Calculated properties

Ti<sub>2</sub>Pt<sub>2</sub>GaSb [I-42d] by r2SCAN meta-GGA -> distance to the next valence band 0.00 eV
FrK<sub>2</sub>Ga<sub>9</sub> [I-4m2] by r2SCAN meta-GGA -> distance to the next valence band 0.32 eV
C13H14O2 [P21] by r²SCAN+rVV10 -> distance to the next valence band 0.00 eV
KLa<sub>2</sub>CuS<sub>4</sub> [Cmcm] by r²SCAN+rVV10 -> distance to the next valence band 0.00 eV
Tl<sub>3</sub>AtF<sub>2</sub> [P2<sub>1</sub>/m] by r²SCAN+rVV10 -> distance to the next valence band 0.45 eV
HgBeSe<sub>2</sub> [I-42d] by r2SCAN meta-GGA -> distance to the next valence band 0.06 eV
Ba<sub>2</sub>TiTaS<sub>6</sub> [R-3m] by r2SCAN meta-GGA -> distance to the next valence band 0.75 eV
SrIn2P2 [P21/m] by r²SCAN+rVV10 -> distance to the next valence band 0.25 eV
C<sub>23</sub>H<sub>14</sub>O<sub>3</sub> [P-1] by r²SCAN+rVV10 -> distance to the next valence band 0.02 eV
BiSbTe<sub>3</sub> [R3m] by r²SCAN+rVV10 -> distance to the next valence band 0.97 eV
Na<sub>2</sub>WO<sub>2</sub>F<sub>4</sub> [Pbcn] by r2SCAN meta-GGA -> distance to the next valence band 0.00 eV
Rb3DyHo2O6 [C2/m] by r2SCAN meta-GGA -> distance to the next valence band 0.00 eV
IrPSe [P213] by r2SCAN meta-GGA -> distance to the next valence band 0.00 eV
Rb<sub>2</sub>LiDyCl<sub>6</sub> [P2<sub>1</sub>/c] by r²SCAN+rVV10 -> distance to the next valence band 0.00 eV
GeS [Fddd] by r2SCAN meta-GGA -> distance to the next valence band 0.06 eV
BaV<sub>2</sub>SiO<sub>8</sub> [P-3] by r2SCAN meta-GGA -> distance to the next valence band 0.04 eV
Cs<sub>2</sub>Tl<sub>2</sub>Se<sub>3</sub> [C2/m] by r²SCAN+rVV10 -> distance to the next valence band 0.74 eV
C<sub>22</sub>H<sub>18</sub>N<sub>4</sub>O<sub>2</sub>S<sub>2</sub> [P-1] by r²SCAN+rVV10 -> distance to the next valence band 0.00 eV
IrAsP [P2<sub>1</sub>/c] by r2SCAN meta-GGA -> distance to the next valence band 0.42 eV
tetragonal scheelite bismuth vanadate by r2SCAN meta-GGA -> distance to the next valence band 0.48 eV
AlPSe<sub>3</sub> [C2/m] by r²SCAN+rVV10 -> distance to the next valence band 0.10 eV
calcium orthotellurate [R3] by r2SCAN meta-GGA -> distance to the next valence band 0.05 eV
fergusonite lanthanum niobate by r2SCAN meta-GGA -> distance to the next valence band 0.07 eV
BaBiO(AsO<sub>4</sub>) [P-1] by r2SCAN meta-GGA -> distance to the next valence band 0.21 eV
Na<sub>2</sub>HfTe<sub>3</sub>O<sub>12</sub> [R-3m] by r2SCAN meta-GGA -> distance to the next valence band 0.00 eV
C<sub>14</sub>H<sub>12</sub>BrN<sub>5</sub>O<sub>2</sub> [P-1] by r²SCAN+rVV10 -> distance to the next valence band 0.14 eV
PbYCuSe<sub>2</sub>S [Cmcm] by r2SCAN meta-GGA -> distance to the next valence band 0.00 eV
K<sub>3</sub>MnN<sub>3</sub> [C2/m] by r2SCAN meta-GGA -> distance to the next valence band 0.35 eV
Li<sub>2</sub>Pb<sub>3</sub>Cl<sub>8</sub> [C2/m] by r²SCAN+rVV10 -> distance to the next valence band 0.09 eV
KCaNb<sub>2</sub>O<sub>6</sub>F [Imma] by r2SCAN meta-GGA -> distance to the next valence band 0.00 eV
CaYAgSe<sub>3</sub> [P2<sub>1</sub>/m] by r²SCAN+rVV10 -> distance to the next valence band 0.26 eV
C16H8F2N2O2 [P21/c] by r²SCAN+rVV10 -> distance to the next valence band 0.00 eV